Computed values

At the HSE06 with spin–orbit coupling level, GaSb/Hg0.1875Zn0.8125Te on GaSb(110) shows a hole barrier from the first layer into the second of 0.540 eV, a calculated first layer's gap of 0.593 eV and a calculated second layer's gap of 1.453 eV.
According to a dielectric-dependent hybrid with spin–orbit coupling, the junction between NaSbO₃ and BiAlO₃ on NdGaO₃(001) has a hole barrier from the first layer into the second of -1.30 eV, a calculated first layer's gap of 3.60 eV and a calculated second layer's gap of 2.88 eV.
According to HSE06 with spin–orbit coupling, the junction between GaSb and Zn₀.₆₈₇₅Mg₀.₃₁₂₅Te on GaSb(110) has a hole barrier from the first layer into the second of 0.963 eV, a calculated first layer's gap of 0.593 eV and a calculated second layer's gap of 2.213 eV.
According to a dielectric-dependent hybrid with spin–orbit coupling, KNbO3/LaScO3 on NdScO3(001) has a hole barrier from the first layer into the second of 0.172 eV, a calculated first layer's gap of 2.856 eV and a calculated second layer's gap of 6.184 eV.